First-principles data

At the DFT-HSE06 level, MgZnTe2 (P-4m2) shows a magnetic moment of 0.00 μB per formula unit.